Computed values

[r2SCAN+U] CaFe2Ti2(PO4)6 (R3): unit cell volume (hexagonal axes) = 1315 Å³, number of atoms in the cell = 105
[HSE12s] Rh5Pt (P-62m): unit cell volume = 82.70 Å³, number of formula units Z = 1
[SOGGA] SnSbAsO6 (P312): unit cell volume = 119.6 Å³, number of formula units Z = 1
[DFT (PBEsol)] BaLaAgS3 (Cmcm): unit cell volume = 603.2 Å³, number of atoms in the cell = 24, volume per atom = 25.13 Å³
[revPBE+D3] alpha-elemental iron: unit cell volume (2 atoms) = 22.04 Å³
[DFT (r2SCAN)] MgCo (Fd-3m): unit cell volume (96 atoms) = 1463 Å³, volume per atom = 15.24 Å³
[SG4] Ag2PdSn (Amm2): unit cell volume (Z = 2) = 141.8 Å³
[r2SCAN+rVV10] NbPS6 (I4_1/acd): unit cell volume (128 atoms) = 3357 Å³
[PET-OMat-S (machine-learned potential)] Ba3PbCa4Te8 (I4/mmm): unit cell volume = 1216 Å³, number of atoms in the cell = 32, volume per atom = 38.00 Å³
[PET-MAD-S 1.6 (machine-learned potential)] Na2InYIBr5 (P1): unit cell volume (10 atoms) = 345.7 Å³
[DFT (r2SCAN)] LaCo4B (P6/mmm): unit cell volume = 156.0 Å³, number of atoms in the cell = 12
[r2SCANh] CsCl-type YCu: unit cell volume (Z = 1) = 41.72 Å³
[r2SCAN+rVV10] Cs2Na3Br5 (C2/m): unit cell volume (20 atoms) = 680.4 Å³, volume per atom = 34.02 Å³
[DFT (r2SCAN)] BaBe2H6 (C2/c): unit cell volume (Z = 4) = 377.6 Å³
[DFT (r2SCAN)] Sc4RhAu2Ga (R-3m): unit cell volume (hexagonal axes, 24 atoms) = 447.4 Å³
[DFT (r2SCAN)] ZnAlGaSe3Te (P1): unit cell volume = 181.5 Å³, number of formula units Z = 1